Simulation summary

Task: estimate the r²SCAN result for Al2Sn(BO3)2F2 (I41/amd).
Answer: volume of the conventional unit cell (104 atoms) 1451 Å³

Q: What does r²SCAN give for ZrAlCSi (P4/mmm, tetragonal)?
A: The volume of the conventional unit cell is 63.30 Å³ and the number of formula units Z is 1.

Q: What does GGA-PBEsol give for Al<sub>4</sub>Ga<sub>2</sub>InSc<sub>3</sub>Sb<sub>10</sub> (C2, monoclinic)?
A: The volume of the conventional unit cell (40 atoms) is 1250 Å³.

Task: estimate the GFN1-xTB (tight binding) result for Ga7AlP3As5 (Pm).
Answer: cell volume V (16 atoms) 370.0 Å³

Q: What does r²SCAN give for Hf<sub>6</sub>CoN<sub>4</sub> (Cmcm, orthorhombic)?
A: The unit cell volume is 587.0 Å³ and the number of formula units Z is 4.

Q: What does r²SCAN give for CuPd<sub>2</sub>Mg<sub>3</sub> (P4/mmm, tetragonal)?
A: The unit cell volume (Z = 1) is 93.30 Å³.

Q: What does MACE-MPA-0 (machine-learned potential) give for Y<sub>2</sub>Ba<sub>3</sub>O<sub>6</sub> (I4/mmm, tetragonal)?
A: The unit cell volume (Z = 2) is 426.6 Å³.

Q: What does PET-OMAD-S (machine-learned potential) give for LiVNO (Pmmn)?
A: The unit cell volume is 65.39 Å³, the number of formula units Z is 2 and the volume per atom is 8.173 Å³.

Task: estimate the HSE result for Nb<sub>2</sub>La<sub>2</sub>CaO<sub>9</sub> (I4/mmm, tetragonal).
Answer: unit cell volume (28 atoms) 385.0 Å³

Q: What does r²SCAN give for MoSi2-type Zr2Pd (I4/mmm)?
A: The unit cell volume is 120.1 Å³ and the number of formula units Z is 2.

Q: What does GGA-PBEsol give for Al<sub>6</sub>WTa (C2/m, monoclinic)?
A: The unit cell volume is 243.9 Å³ and the number of atoms in the cell is 16.

Task: estimate the HSE result for HfMgN<sub>2</sub> (I4<sub>1</sub>/amd, tetragonal).
Answer: conventional cell volume (Z = 4) 178.4 Å³

Task: estimate the GGA-PBEsol result for Pt<sub>2</sub>Pd<sub>3</sub>Ba (P6/mmm, hexagonal).
Answer: unit-cell volume (6 atoms) 113.4 Å³

Task: estimate the LDA result for zinc monoxide (ZnO) (P4<sub>2</sub>/mnm, tetragonal).
Answer: unit cell volume (Z = 4) 94.80 Å³

Q: What does r²SCAN give for Co<sub>4</sub>HfCeB<sub>4</sub> (P4/mmm, tetragonal)?
A: The unit cell volume is 111.4 Å³ and the number of formula units Z is 1.

Task: estimate the HSE result for magnesium monoxide (MgO) (R3m, rhombohedral).
Answer: volume of the unit cell (hexagonal axes, Z = 9) 213.3 Å³

Q: What does r²SCAN give for Ni2TiAl (Fm-3m)?
A: The volume of the conventional unit cell is 199.8 Å³ and the number of atoms in the cell is 16.

Q: What does GAM give for Sc3Zn4Si4 (Immm)?
A: The cell volume (Z = 2) is 339.6 Å³ and the volume per atom is 15.44 Å³.

Task: estimate the r2SCAN+rVV10 result for RuRb<sub>2</sub>Br<sub>4</sub>F<sub>2</sub> (I4/mmm, tetragonal).
Answer: volume of the conventional unit cell (18 atoms) 503.3 Å³ and volume per atom 27.96 Å³

Q: What does optB88-vdW give for strontium gallium sulfide (SrGa<sub>2</sub>S<sub>4</sub>) (Fddd, orthorhombic)?
A: The unit cell volume is 5316 Å³ and the number of formula units Z is 32.

Q: What does PET-OMat-S+D3(BJ) (machine-learned potential) give for MnMgTe<sub>2</sub> (P-4m2, tetragonal) (remark: not the ground state)?
A: The unit cell volume (4 atoms) is 126.7 Å³.

Q: What does r²SCAN give for Bi2O3 (R3m)?
A: The cell volume (hexagonal axes, Z = 9) is 1125 Å³.

Q: What does r²SCAN give for Al<sub>4</sub>GaN<sub>2</sub>Sb<sub>3</sub> (R3m, rhombohedral)?
A: The volume of the conventional unit cell (hexagonal axes) is 639.5 Å³ and the number of atoms in the cell is 30.

Q: What does r²SCAN give for MnCoSrN<sub>2</sub> (Cmcm, orthorhombic)?
A: The unit cell volume is 2088 Å³ and the number of atoms in the cell is 160.